Task: estimate the CAM-B3LYP result for AlMg2NaS3Se [Cm] ((010) in-plane biaxial strain of -1%).
Answer: theoretical minimum direct energy gap 7.057 eV